DFT results

Cu₂S (space group P42₁2)
functional: r²SCAN+D4
volume of the unit cell: 98.04 Å³
number of atoms in the cell: 6

γ′-AlNi₃
functional: AM05
volume of the unit cell: 43.56 Å³
number of atoms in the cell: 4

NaLiGe4N6 (space group Cm)
functional: PBEsol
volume of the unit cell: 281.1 Å³
number of formula units Z: 2

As₂Be₂Ge₂PSb (space group C2)
functional: MACE-MPA-0 (machine-learned potential)
volume of the unit cell: 332.5 Å³
number of atoms in the cell: 16

Cd2Pb2SeTe3 (space group P3m1)
functional: BEEF-vdW
volume of the unit cell: 329.5 Å³
number of formula units Z: 1

Mn₃Pt (space group P-4m2)
functional: PBEsol
volume of the unit cell: 50.39 Å³
number of atoms in the cell: 4

MgHgTe2 (space group Fdd2)
functional: SevenNet-0 (machine-learned potential)
volume of the unit cell: 1144 Å³
number of formula units Z: 8

ScIn2N3 (space group P-3m1)
functional: SevenNet-0 (machine-learned potential)
volume of the unit cell (6 atoms): 75.41 Å³

Cl₆InKNaRb (space group F-43m)
functional: PET-OMat-S (machine-learned potential)
volume of the unit cell: 1186 Å³
number of formula units Z: 4

γ-Si3N4 (space group Fd-3m)
functional: r²SCAN-L
volume of the unit cell: 463.7 Å³
number of formula units Z: 8
volume per atom: 8.280 Å³

Cl₄Cs₂InNa (space group P2/m)
functional: PBEsol
volume of the unit cell (8 atoms): 266.1 Å³

CaO₁₂Sb₄Sr (space group P-31m)
functional: PBEsol
volume of the unit cell: 251.8 Å³
number of formula units Z: 1

CoGeZr (space group Pnma)
functional: SevenNet-0 (machine-learned potential)
volume of the unit cell: 188.3 Å³
number of atoms in the cell: 12

Mg2HfRh4Sn (space group P4/mmm)
functional: r²SCAN
volume of the unit cell: 125.3 Å³
number of formula units Z: 1

Ag₃CuI₄ (space group P-43m)
functional: r²SCAN
volume of the unit cell: 266.6 Å³
number of atoms in the cell: 8

Ba2BeN2 (space group I4/mmm)
functional: mBEEF
volume of the unit cell (Z = 2): 204.9 Å³